Computed values

Compound & Space group & System & Method & Remark & Result \\
\hline
orthorhombic YFe$_{4}$Si$_{2}$(120) & Pnnm & - & r2SCAN & - & surface formation energy 1.9 J/m^2 \\
trigonal Pd$_{2}$Ga$_{3}$ & P-3m1 & - & HSE06 & - & bulk modulus 122 GPa \\
cubic Co$_{2}$Si$_{3}$P & Pn-3m & - & r2SCAN & - & mass density 5.22 g/cm^3; crystal binding energy relative to isolated atoms 4.82 eV per atom; density of states at the Fermi level 0.245 per eV per atom \\
Rh$_{2}$Sn on a Si(110) substrate & - & - & r2SCAN & - & interface energy E$_{int}$ -0.83 J/m^2 \\
monoclinic Ba$_{2}$BiV$_{2}$O$_{7}$(PO$_{4}$) & P2$_{1}$/c & - & r2SCAN & - & avg. Bader charge (Ba) 1.68 e; avg. Bader charge (Bi) 2.12 e; avg. Bader charge (V) 2.23 e; avg. Bader charge (P) 3.83 e; avg. Bader charge (O) -1.25 e \\
hexagonal Zr$_{6}$CuP$_{2}$ & P-62m & - & r2SCAN & - & L* value 79; CIE 1976 a* coordinate -1; CIELAB b* (+ yellow, − blue) 5; CIE 1976 a,b chroma 5 \\
trigonal CsCu$_{3}$S$_{2}$ & P-3m1 & temperature: 900, bands: hse06, carriers: holes, doping: 19 & AMSET without the carriers' screening of phonons (r2SCAN's bands fitted to HSE06's, with spin-orbit coupling) & - & Seebeck coefficient calculated with AMSET at 900 K and a hole concentration of 10¹⁹ cm⁻³ 514 μV/K; peak thermoelectric power factor (PF) for holes calculated with AMSET at 900 K 6.9 μW/(cm K²); AMSET best-axis power factor S²σ at optimal hole doping at 900 K 10.3 μW/(cm K²); AMSET peak σS² along the most favorable axis divided by σS² along the least favorable axis at equal p-type doping and 900 K 52.9; figure of merit zT at 900 K and optimal hole doping, using an assumed value of κ$_{l}$ 0.46 \\
orthorhombic Hf$_{3}$NbC$_{4}$ & Pmmm & - & r2SCAN & - & E$_{form}$ -1.1 eV per atom \\
cubic BaSrCaSeO$_{6}$ & F-43m & electrons as charge carriers & r2SCAN + SOC & - & Seebeck coefficient (1e+18 cm⁻³ doping, 900 K) -597 μV/K; Seebeck coefficient (1e+19 cm⁻³ doping, 900 K) -401 μV/K; Seebeck coefficient (1e+20 cm⁻³ doping, 900 K) -224 μV/K; Seebeck coefficient (1e+21 cm⁻³ doping, 900 K) -119 μV/K \\
cubic Sc$_{3}$Mg$_{5}$ & Im-3m & - & r2SCAN & - & real permittivity ε′ at 633 nm -8.0; imaginary part of the dielectric constant at a wavelength of 633 nm 14 \\
orthorhombic La$_{2}$Zn$_{3}$Ge$_{6}$ & Cmcm & - & r2SCAN & - & Ge 4s electron count per atom (filled states) 1.4; barycentre of the filled part of the Ge 4s band referenced to the Fermi energy -8.77 eV; Ge 4p electron count per atom (filled states) 3.0; barycentre of the filled part of the Ge 4p band referenced to the Fermi energy -3.21 eV \\
Sc2Ni2Ge & Immm & +2% biaxial strain in the (010) plane & r2SCAN & - & lowest optical phonon frequency at Γ (imaginary shown as negative) 119.0 cm-1 \\
monoclinic ordered Mg$_{0.5}$Cd$_{0.5}$O & Cm & Pr$_{\mathrm{Cd}}$ defect, lattice site 2a (0.51 0 0.51), growth environment most favourable for its incorporation & r2SCAN with HSE06 band edges & further charges may be stable & formation energy E$_{f}$ of the defect with charge +1 for a Fermi level at the top of the valence band -1.75 eV \\
interface of Al$_{0.6875}$Ga$_{0.3125}$As$_{0.1875}$Sb$_{0.8125}$ with Ga$_{0.5625}$Al$_{0.4375}$Sb (substrate: AlSb(001)) & - & - & HSE06 + SOC & - & conduction band offset (second layer relative to the first layer) 0.011 eV; valence band offset (first layer relative to the second layer) -0.154 eV; calculated E$_{g}$(first layer) 1.222 eV; calculated E$_{g}$(second layer) 1.079 eV \\
monoclinic ZnTi(BO$_{3}$)$_{2}$ & P2$_{1}$/c & Al$_{\mathrm{Zn}}$ defect & r2SCAN with HSE06 band edges & further charges may be stable & emission FWHM at 300 K for hole capture in charge state 0 0.69 eV \\
monoclinic BaTe$_{3}$O$_{8}$ & C2/c & - & r2SCAN & - & shortest Te–O bond length 1.85 Å; shortest Ba–O bond length 2.62 Å \\
monoclinic AgRu(SO$_{4}$)$_{2}$ & C2/m & - & r2SCAN & - & principal component of the electric field gradient at the silver site -5.11 ×10²¹ V/m²; asymmetry parameter of the electric field gradient at Ag 0.60; principal component of the electric field gradient at the ruthenium site -15.5 ×10²¹ V/m²; asymmetry parameter of the electric field gradient at Ru 0.89; magnitude of C$_{Q}$(Ru) 172 MHz; highest ν$_{NQR}$(Ru) 46.4 MHz \\
monoclinic CaZn$_{2}$Ga$_{4}$ & C2/m & - & r2SCAN & - & minimum Zn–Zn interatomic distance 2.42 Å; minimum Ga–Ga interatomic distance 2.54 Å; shortest Ca–Ga bond length 3.14 Å \\
trigonal BaLaZn$_{2}$Ge$_{2}$ & P-3m1 & - & r2SCAN & - & bulk modulus 59 GPa \\
Ni3Ga & Pm-3m & (110) surface, ending in 2 Ni over NiGa & r2SCAN & - & work function Φ 4.3 eV \\
orthorhombic BaMg$_{2}$Bi$_{2}$ & Fddd & - & r2SCAN+rVV10 shifted to the HSE06 gap & - & refractive index in the long-wavelength limit 3.31; electronic dielectric constant 11.0; index of refraction at 589 nm 4.25; birefringence Δn at long wavelengths 0.256; optical birefringence at 589 nm 0.623; threshold energy for direct absorption of 1 per micrometer 1.25 eV \\
InAs/In0.75Al0.25As0.5625Sb0.4375 on GaSb(001) & - & - & HSE06 + SOC & - & conduction band offset (second layer relative to the first layer) 0.524 eV; valence band offset (first layer relative to the second layer) -0.257 eV; calculated E$_{g}$(first layer) 0.263 eV; calculated E$_{g}$(second layer) 0.530 eV \\
TaNbC & Pnma & - & r2SCAN & - & bulk modulus 255 GPa \\
monoclinic Ca$_{2}$ZrSnP$_{3}$N & Pm & - & r2SCAN & - & E$_{form}$ -1.0 eV per atom \\